First-principles data

Calculations on orthorhombic YScAl (space group Cmcm, no. 63) with r2SCAN meta-GGA yield a unit cell volume (12 atoms) of 288.6 Å³.
Calculations on orthorhombic Hf3GaN (space group Cmcm, no. 63) with DFT (PBEsol) yield a unit cell volume of 320.8 Å³ and a number of atoms in the cell of 20.
Calculations on rhombohedral SrSc2TiO6 (space group R32, no. 155) with DFT-LDA yield a unit cell volume (hexagonal axes) of 358.6 Å³ and a number of formula units Z of 3.
With r2SCAN meta-GGA, we obtain for hexagonal Li3BO3 (space group P63/m, no. 176) a unit cell volume of 147.8 Å³, a number of atoms in the cell of 14 and a volume per atom of 10.56 Å³.
With r2SCAN+rVV10, we obtain for tetragonal RbKCaCl4 (space group I4mm, no. 107) a unit cell volume (Z = 2) of 447.0 Å³.
Calculations on InIr5 (space group P-3m1) with MACE-MPA-0 (machine-learned potential) yield a unit cell volume (6 atoms) of 90.89 Å³ and a volume per atom of 15.15 Å³.
With r2SCAN+U, we obtain for Co2As2O7 (space group P-31m) a unit cell volume of 149.2 Å³ and a number of atoms in the cell of 11.
Calculations on monoclinic ThZrSe6 (space group Pm, no. 6) with HSE06+D3 yield a unit cell volume of 200.1 Å³ and a number of formula units Z of 1.
With r2SCAN meta-GGA, we obtain for orthorhombic Y3AlO6 (space group Cmc21, no. 36) a unit cell volume (40 atoms) of 522.0 Å³.
With DFT (PBEsol), we obtain for HfGeS4 (space group I41/a) a unit cell volume (Z = 4) of 452.7 Å³.
With DFT (PBEsol), we obtain for hexagonal Nb3PbO6 (space group P6322, no. 182) a unit cell volume of 284.1 Å³, a number of formula units Z of 2 and a volume per atom of 14.21 Å³.
Calculations on tetragonal ZrO2 (space group P42/nmc, no. 137) with rigid-ion Morse (force field) (remark: doubtful) yield a unit cell volume (Z = 2) of 66.05 Å³ and a volume per atom of 11.01 Å³.
Calculations on orthorhombic HfZr3O8 (space group Pmm2, no. 25) with DFT (PBE) yield a unit cell volume of 137.6 Å³, a number of formula units Z of 1 and a volume per atom of 11.47 Å³.
Calculations on TlSrTiCl6 (space group Cc) with r2SCAN+U+rVV10 yield a unit cell volume of 924.8 Å³ and a number of atoms in the cell of 36.
With PET-OMAD-S (machine-learned potential), we obtain for orthorhombic Ag2Au (space group Cmcm, no. 63) a unit cell volume of 200.9 Å³ and a number of atoms in the cell of 12.
With DFT (PBEsol), we obtain for orthorhombic VAl (space group Cmmm, no. 65) a unit cell volume (4 atoms) of 55.36 Å³.